crystal & space group & case & method & remark & defect formation energy E^f for a mid-gap Fermi level [eV] \\
\hline
NbCu$_{2}$KSe$_{4}$ & Ama2 & Ti substitutional on Nb (Ti$_{\mathrm{Nb}}$), at the chemical potential limit most favorable to the defect & r2SCAN+rVV10 with HSE06 band edges & - & -0.13 \\
LHO pyrochlore & - & Nd substitutional on La (Nd$_{\mathrm{La}}$), at the chemical potential limit most favorable to the defect & r2SCAN with HSE06 band edges & further charges may be stable & 0.02 \\
trisodium bismuthide (Na$_{3}$Bi) & P$\bar{3}$c1 & missing Na atom (v$_{\mathrm{Na}}$), Wyckoff position 12g (0.02, 0.35, 0.42), chemical potential limit giving the lowest defect formation energy & r2SCAN+rVV10 with HSE06 band edges & - & 0.90 \\
silver orthothiophosphate (Ag$_{3}$PS$_{4}$) & Pmn2$_{1}$ & Cl substitutional on S (Cl$_{\mathrm{S}}$), 4b (0.22 0.66 0.57), allowed μ$_{i}$ giving the lowest defect E$_{form}$ & r2SCAN with HSE06 band edges & further charges may be stable & 1.09 \\
LiNbO3-type ZnSnO3 & R3c & Zn on Sn's site, in the growth that favours it most & r2SCAN with HSE06 band edges & further charges may be stable & 3.14 \\
RbZr2(PO4)3 & R-3c & N on O's site, site 36f at 0.05 0.21 0.2, in the growth that favours it most & r2SCAN with HSE06 band edges & - & 1.88 \\
c-diindium trioxide & - & vanadium substitutional on In, Wyckoff 24d, x = 0.28, y = 0, z = 0.25, optimal growth conditions for forming this defect & r2SCAN with HSE06 band edges & further charges may be stable & -1.55 \\
discandium trisulfide (Sc$_{2}$S$_{3}$) & C2/m & F substitutional on S (F$_{\mathrm{S}}$), 4i site, fractional coordinates 0.26, 0, 0.76, growth regime where this defect forms most readily & r2SCAN with HSE06 band edges & - & 0.05 \\
wurtzite-stannite HgCu$_{2}$SiS$_{4}$ & - & missing Hg atom (v$_{\mathrm{Hg}}$), at the chemical potential limit most favorable to the defect & r2SCAN with HSE06 band edges & further charges may be stable & 0.82 \\
PbSb2O6-type calcium metaantimonate & - & antisite Ca on the Sb sublattice (Ca$_{\mathrm{Sb}}$), at the chemical potential limit most favorable to the defect & r2SCAN with HSE06 band edges & - & 6.96 \\
marcasite-type ruthenium ditelluride & - & As substitutional on Te (As$_{\mathrm{Te}}$), at the chemical potential limit most favorable to the defect & r2SCAN with HSE06 band edges & further charges may be stable & 0.49 \\
ScY$_{2}$N$_{3}$ & P$\bar{3}$m1 & Mg substitutional on Sc (Mg$_{\mathrm{Sc}}$), at the chemical potential limit most favorable to the defect & r2SCAN with HSE06 band edges & - & 1.05 \\